Computed values

Task: estimate the r2SCAN meta-GGA result for GdScS3 in Pnma.
Answer: vibrational Helmholtz energy A_vib at 50 K 37 meV/atom, vibrational Helmholtz energy A_vib at 100 K 34 meV/atom, vibrational Helmholtz energy A_vib at 200 K 17 meV/atom, vibrational Helmholtz energy A_vib at 298 K -9 meV/atom, vibrational Helmholtz energy A_vib at 600 K -132 meV/atom and vibrational Helmholtz energy A_vib at 1000 K -355 meV/atom

Q: What does DD-RSH-CAM with spin-orbit coupling give for Ba4Nb2WO12 in R3m?
A: The calculated difference between the lowest direct and fundamental band gaps (E_dir − Eg) in DD-RSH-CAM is 0.00 eV.

Q: What does r2SCAN meta-GGA give for H1 La1 S1 in P-6m2 (under 9 GPa pressure)?
A: The hole effective mass mh* harmonically averaged over directions is 0.431 mₑ.

Q: What does HSE06 hybrid DFT give for the Si-vacancy pair (Si_Hf–Va_O) in ordered Hf0.5Zr0.5O2 in Pc (long-range-ordered alloy) (remark: shallow levels aren't counted)?
A: The most positive stable net charge is 2 e and the lowest stable net charge is -2 e.

Q: What does r2SCAN meta-GGA give for Mo1 N6 W2 in P-62m?
A: The shear modulus is 233 GPa and the Young's modulus is 577 GPa.

Q: What does r2SCAN+U give for MnVF4 in P21/c?
A: The rms displacement of F along the a axis at 298 K is 0.115 angstrom, the root-mean-square displacement of fluorine atoms along b at 298 K is 0.123 angstrom and the √⟨u_c²⟩ of F at 298 K is 0.115 angstrom.

Task: estimate the r2SCAN meta-GGA result for P1 Pa1 Ru1 in P-6m2.
Answer: wavelength of the dip in R(λ) 740 nm and reflectance at the dip minimum 49 %

Task: estimate the r2SCAN meta-GGA result for CuZn8Ta15N32 in P1.
Answer: density 9.40 g/cm^3 and cohesive energy per atom 6.00 eV per atom

Q: What does r2SCAN meta-GGA give for Ni1 Pt2 Se4 in Fd-3m?
A: The real part ε1 of the complex permittivity for 633 nm light is -6.4 and the absorptive part ε2 of the complex permittivity for 633 nm light is 24.

Q: What does r2SCAN meta-GGA give for Cd2 P2 Sr1 in P-3m1?
A: The Pugh's ductility index (B/G) is 1.59, the longitudinal sound velocity is 4.58 km/s, the shear sound velocity is 2.68 km/s, the average acoustic velocity is 2.97 km/s, the Debye temperature is 307 K and the lower limit of lattice thermal conductivity is 0.66 W/(m·K).

Task: estimate the r2SCAN meta-GGA result for YSc2AuN in P4/mmm.
Answer: ⟨ε2^inter⟩ (800–2500 nm) 18

Task: estimate the DFT (PBE) result for B2 Cs1 Nb1 O6 in Pmn21.
Answer: enthalpy of formation -2.5 eV per atom

Task: estimate the r2SCAN meta-GGA result for the (10-1) surface of Li4CoTeO6 in C2.
Answer: surface ionisation energy 4.7 eV

Task: estimate the r2SCAN meta-GGA result for Cd1 Mg4 S2 Te3 in Cm.
Answer: static dielectric constant ε0 8

Task: estimate the r2SCAN+rVV10 result for C6H9N2O5P in Cc.
Answer: ΔE_hull 149 meV/atom, cohesive energy per atom 4.82 eV per atom and density 1.69 g/cm^3

Task: estimate the HSE06 hybrid DFT result for Ba3 Hf1 Mn2 O9 in P-3m1 (under +4.5% shear between [0001] and [11-20]).
Answer: calculated energy gap 2.6 eV